## MgAlCrO4 spinel (Imma, orthorhombic)
r2SCAN+U results
crystallographic density D_x: 4.00 g/cm³

## PdPtCuGa (P4/nmm)
r2SCAN results
crystallographic density D_x: 13.03 g/cm³
E_compound − E_competing phases: 23 meV per atom
cohesive energy E_c: 4.60 eV atom⁻¹
total density of states (TDOS) at E_F: 0.30 per eV per atom

## YbZrO3 (R3c, rhombohedral)
r2SCAN results
crystallographic density D_x: 7.79 g/cm³
E_compound − E_competing phases: 18 meV per atom
cohesive energy E_c: 6.80 eV atom⁻¹

## La2CdO2Se2 (P42/nmc)
r2SCAN+rVV10 results
crystallographic density D_x: 6.27 g/cm³
E_compound − E_competing phases: -21 meV per atom
cohesive energy E_c: 5.66 eV atom⁻¹
measured: density = 6.256 g/cm³ (tetragonal, calculated from lattice parameters)

## Cs2TlCuF6 (Fm-3m)
r2SCAN results
crystallographic density D_x: 5.86 g/cm³
cohesive energy E_c: 3.64 eV atom⁻¹

## CaY2ZrO6 (R3, rhombohedral)
PBEsol results
crystallographic density D_x: 4.88 g/cm³

## K2CuVS4 (Fddd, orthorhombic)
r2SCAN results
crystallographic density D_x: 2.67 g/cm³
E_compound − E_competing phases: 17 meV per atom
cohesive energy E_c: 3.94 eV atom⁻¹

## BaAlReO6 (P312), no spin
r2SCAN results
crystallographic density D_x: 5.82 g/cm³
cohesive energy E_c: 5.92 eV atom⁻¹